{"compound": "Ca2Cu3O5", "space_group": "Cmmm", "system": "element: Ca", "method": "harmonic phonons (r2SCAN+U, with PBEsol+U's Born charges)", "ratio of the lowest phonon gap's upper edge to its lower (1 if there is no gap) by r2SCAN+U": 1.06, "zero-point energy by r2SCAN+U [meV per atom]": 56.0, "vibrational entropy at 298 K by r2SCAN+U [J/(mol K)]": 220, "harmonic heat capacity at 298 K by r2SCAN+U [J/(mol K)]": 205, "mean frequency of Ca's vibrations by r2SCAN+U [cm⁻¹]": 207, "mean force constant of Ca by r2SCAN+U [N/m]": 110}
{"compound": "CoCu6O8Cl", "space_group": "Fm-3m", "system": "element: Co", "method": "r2SCAN+U, harmonic", "ratio of the lowest phonon gap's upper edge to its lower (1 if there is no gap) by r2SCAN+U": 1, "zero-point energy by r2SCAN+U [meV per atom]": 62.3, "vibrational entropy at 298 K by r2SCAN+U [J/(mol K)]": 328, "mean frequency of Co's vibrations by r2SCAN+U [cm⁻¹]": 193, "mean force constant of Co by r2SCAN+U [N/m]": 139, "root-mean-square displacement of Co along one axis at 0 K by r2SCAN+U [Å]": 0.0405}
{"compound": "Fe5P4O16", "space_group": "P-1", "method": "harmonic phonons (r2SCAN+U, with PBEsol+U's Born charges)", "ratio of the lowest phonon gap's upper edge to its lower (1 if there is no gap) by r2SCAN+U": 1.04, "zero-point energy by r2SCAN+U [meV per atom]": 87.4, "vibrational entropy at 298 K by r2SCAN+U [J/(mol K)]": 425, "harmonic heat capacity at 298 K by r2SCAN+U [J/(mol K)]": 418}
{"compound": "lithium vanadium oxyfluoride (Li2VO2F)", "space_group": "P-3m1", "method": "harmonic phonons (r2SCAN+U, with PBEsol+U's Born charges)", "ratio of the lowest phonon gap's upper edge to its lower (1 if there is no gap) by r2SCAN+U": 1, "zero-point energy by r2SCAN+U [meV per atom]": 66.3, "vibrational entropy at 298 K by r2SCAN+U [J/(mol K)]": 98.4, "harmonic heat capacity at 298 K by r2SCAN+U [J/(mol K)]": 116.4, "harmonic heat capacity per volume at 298 K by r2SCAN+U [MJ/(m³·K)]": 3.71}
{"compound": "scheelite-type strontium molybdate (SrMoO4)", "system": "element: Sr", "method": "r2SCAN+U, harmonic", "ratio of the lowest phonon gap's upper edge to its lower (1 if there is no gap) by r2SCAN+U": 1.07, "zero-point energy by r2SCAN+U [meV per atom]": 66.9, "vibrational entropy at 298 K by r2SCAN+U [J/(mol K)]": 135.0, "mean frequency of Sr's vibrations by r2SCAN+U [cm⁻¹]": 135, "mean force constant of Sr by r2SCAN+U [N/m]": 107, "root-mean-square displacement of Sr along one axis at 0 K by r2SCAN+U [Å]": 0.0404, "measured": "standard entropy 128.9 J/(mol K) (tetragonal, 298 K)"}
{"compound": "rocksalt manganese monoxide (MnO)", "method": "harmonic phonons (r2SCAN+U, with PBEsol+U's Born charges)", "ratio of the lowest phonon gap's upper edge to its lower (1 if there is no gap) by r2SCAN+U": 1, "zero-point energy by r2SCAN+U [meV per atom]": 49.6, "vibrational entropy at 298 K by r2SCAN+U [J/(mol K)]": 46.0, "harmonic heat capacity at 298 K by r2SCAN+U [J/(mol K)]": 42.8, "measured": "standard entropy 14.27 cal/(mol K) (298 K), heat capacity 44.6 J/(mol K) (298 K)"}
{"compound": "yttrium orthovanadate (YVO4)", "space_group": "I41/amd", "system": "element: V", "method": "r2SCAN+U, harmonic", "ratio of the lowest phonon gap's upper edge to its lower (1 if there is no gap) by r2SCAN+U": 1.51, "zero-point energy by r2SCAN+U [meV per atom]": 72.6, "vibrational entropy at 298 K by r2SCAN+U [J/(mol K)]": 115.2, "mean frequency of V's vibrations by r2SCAN+U [cm⁻¹]": 431, "mean force constant of V by r2SCAN+U [N/m]": 819, "root-mean-square displacement of V along one axis at 0 K by r2SCAN+U [Å]": 0.0367}
{"compound": "SnTiO4", "space_group": "Pmma", "method": "r2SCAN+U, harmonic", "ratio of the lowest phonon gap's upper edge to its lower (1 if there is no gap) by r2SCAN+U": 1, "zero-point energy by r2SCAN+U [meV per atom]": 71.6, "vibrational entropy at 298 K by r2SCAN+U [J/(mol K)]": 106.8}